First-principles data

Within SevenNet-l3i5 (machine-learned potential), Sn<sub>2</sub>AuAg (Pnnm, orthorhombic) is found to have a volume of the unit cell (8 atoms) of 190.2 Å³ and a volume per atom of 23.77 Å³.
Al<sub>4</sub>Ni<sub>3</sub> (C2/m, monoclinic) was studied in DFT-PBEsol, where its volume of the unit cell equals 196.1 Å³ and its number of formula units Z equals 2.
InPd<sub>3</sub>Hf<sub>2</sub> (P-3m1, trigonal) was studied in r2SCAN+rVV10, where its unit-cell volume (Z = 2) equals 212.1 Å³.
MgPbAgF<sub>5</sub> (P2<sub>1</sub>/c, monoclinic) was studied in DFT-r2SCAN, where its conventional cell volume equals 426.6 Å³, its number of atoms in the cell equals 32 and its volume per atom equals 13.33 Å³.
Ga<sub>2</sub>NiRh<sub>3</sub> (P-3m1, trigonal) was studied in PET-OMat-S (machine-learned potential), where its unit cell volume (6 atoms) equals 81.19 Å³.
UZnBa<sub>2</sub>Se<sub>5</sub> (Cmc2<sub>1</sub>, orthorhombic) was studied in r2SCAN+rVV10, where its unit cell volume (Z = 4) equals 1045 Å³.
In<sub>6</sub>PdCa (P4/mmm, tetragonal) was studied in DFT-r2SCAN, where its unit cell volume (Z = 1) equals 203.0 Å³.
Sr2RhH5 (I4mm) was studied in DFT-PBE, where its unit-cell volume (16 atoms) equals 223.2 Å³.
Within r2SCAN+rVV10, UH2I2Cl2 (C2/m) is found to have a conventional cell volume of 423.5 Å³ and a number of formula units Z of 2.
Within WC, NaNCO (R3m) is found to have a unit cell volume (hexagonal axes) of 172.2 Å³, a number of formula units Z of 3 and a volume per atom of 14.35 Å³.
PtSrBa (P4/nmm, tetragonal) was studied in BLYP, where its cell volume V (6 atoms) equals 213.4 Å³.
Within rev-vdW-DF2, ScGeSbTe<sub>3</sub>Se (Pm, monoclinic) is found to have a unit cell volume (Z = 2) of 398.5 Å³.
Within PET-OMat-S (machine-learned potential), ordered AlTe<sub>0.5</sub>S<sub>0.5</sub> (P4/mmm, tetragonal) is found to have a cell volume of 87.22 Å³ and a number of atoms in the cell of 4.
YScN2 (Cmmm) was studied in DFT-r2SCAN, where its volume of the conventional unit cell (Z = 6) equals 314.0 Å³ and its volume per atom equals 13.08 Å³.
Within DFT-r2SCAN, IrTi (Cmcm, orthorhombic) is found to have a cell volume of 244.6 Å³ and a number of formula units Z of 8.
Within r2SCAN+rVV10, Al<sub>3</sub>MgNOF<sub>12</sub> (R3m, rhombohedral) is found to have a volume of the conventional unit cell (hexagonal axes) of 705.8 Å³ and a number of formula units Z of 3.
Within DFT-r2SCAN, TaScS<sub>4</sub> (P2/m, monoclinic) is found to have a cell volume (Z = 1) of 133.6 Å³ and a volume per atom of 22.27 Å³.
HfSe<sub>2</sub>I<sub>2</sub> (P-1, triclinic) was studied in HSE06+D3, where its conventional cell volume (10 atoms) equals 326.9 Å³.
IrHf<sub>2</sub> (I4/mcm, tetragonal) was studied in AM05, where its conventional cell volume (12 atoms) equals 230.4 Å³.
Within DFT-r2SCAN, SnZnTeO<sub>6</sub> (P4<sub>2</sub>nm, tetragonal) is found to have a unit cell volume of 205.2 Å³ and a number of formula units Z of 2.
Sc<sub>3</sub>P<sub>2</sub> (P4/m, tetragonal) was studied in SevenNet-l3i5 (machine-learned potential), where its unit-cell volume (Z = 4) equals 381.0 Å³.
Co<sub>2</sub>Ru<sub>3</sub>Mo<sub>3</sub> (Pmm2, orthorhombic) was studied in MACE-MPA-0 (machine-learned potential), where its unit-cell volume equals 110.9 Å³ and its number of atoms in the cell equals 8.
Within DFT-r2SCAN, GaNaGeO<sub>4</sub> (I-4, tetragonal) is found to have a unit-cell volume (14 atoms) of 199.7 Å³.
Within DFT-HSE06, Ca3YPt4Cd2 (C2) is found to have a unit-cell volume (20 atoms) of 446.8 Å³.
Within PET-MAD-S 1.6 (machine-learned potential), Hf2TaB6 (P6/mmm) is found to have a unit cell volume (9 atoms) of 86.22 Å³.
Within DFT-r2SCAN, Mn<sub>4</sub>Sc<sub>4</sub>Si<sub>7</sub> (I4/mmm, tetragonal) is found to have a conventional cell volume of 897.0 Å³, a number of formula units Z of 4 and a volume per atom of 14.95 Å³.
Within PET-OMat-S (machine-learned potential), titania (P3<sub>2</sub>21, trigonal) is found to have a cell volume (9 atoms) of 182.1 Å³ and a volume per atom of 20.24 Å³.
Within HSE12s, ZrVNbN3 (P3m1) is found to have a volume of the unit cell (6 atoms) of 61.60 Å³.
ordered HgTe<sub>0.5</sub>Se<sub>0.5</sub> (Pmn2<sub>1</sub>, orthorhombic) was studied in DFT (LDA) (remark: doubtful: it relaxed to a cell whose proportions differ from the given one's by over 8%), where its unit cell volume equals 224.7 Å³ and its number of atoms in the cell equals 8.
B2 TiRu (Pm-3m) was studied in DFT-PBEsol, where its conventional cell volume equals 28.27 Å³ and its number of atoms in the cell equals 2.
Within r2SCAN+D3(BJ), PtSn<sub>4</sub>S<sub>9</sub>Se (Cm, monoclinic) is found to have a volume of the unit cell of 678.8 Å³ and a number of atoms in the cell of 30.
Within DFT-r2SCAN, Ta<sub>3</sub>Hf<sub>4</sub>H (I-4m2, tetragonal) is found to have a unit-cell volume (Z = 2) of 293.3 Å³ and a volume per atom of 18.33 Å³.